Simulation summary

r2SCAN predicts that Al4NP2As in Pm has a unit cell volume of 143.9 Å³ and a number of atoms in the cell of 8.

PBEsol predicts that ScMoGa2 in No. 25 has a unit cell volume (4 atoms) of 66.83 Å³.

PBE predicts that HgCdC2O6 in R-3 has a unit cell volume (hexagonal axes, 30 atoms) of 375.5 Å³ and a volume per atom of 12.52 Å³.

PBEsol gives Cr3Ni3C2N2 in Cm a unit cell volume (Z = 2) of 169.8 Å³.

PBEsol predicts that Rb2NaTa3O9 in No. 164 has a unit cell volume (15 atoms) of 191.9 Å³ and a volume per atom of 12.79 Å³.

r2SCAN gives KNbSe3 in Cmc21 a unit cell volume (Z = 4) of 567.0 Å³ and a volume per atom of 28.35 Å³.

r2SCAN predicts that V5B6 in No. 65 has a unit cell volume of 189.9 Å³ and a number of formula units Z of 2.

r2SCAN predicts that RbCaAs in No. 129 has a unit cell volume (6 atoms) of 210.9 Å³.

PBE predicts that NbRuSi in No. 216 has a unit cell volume of 206.6 Å³ and a number of atoms in the cell of 12.

HSE06 predicts that Y2TeS2 in No. 71 has a unit cell volume of 301.9 Å³, a number of atoms in the cell of 10 and a volume per atom of 30.19 Å³.

r2SCAN gives Hf3Sn in Pm-3m a unit cell volume of 85.81 Å³ and a number of atoms in the cell of 4.

PBEsol gives Ti3MoC3N in No. 38 a unit cell volume (16 atoms) of 156.6 Å³.